Q: What does PBE+D3(BJ) give for SnSSe (P21/m)?
A: The unit cell volume is 143.9 Å³, the number of formula units Z is 2 and the volume per atom is 23.99 Å³.

Q: What does PBEsol give for CsKBr2 (R-3m)?
A: The cell volume (hexagonal axes) is 486.2 Å³ and the number of formula units Z is 3.

Q: What does SOGGA11 give for Pb2Cd4SSe5 (P3m1)?
A: The unit cell volume is 412.8 Å³ and the number of formula units Z is 1.

Task: estimate the PBE result for erbium (Er) (P6_3/mmc).
Answer: conventional cell volume 61.78 Å³, number of atoms in the cell 2 and volume per atom 30.89 Å³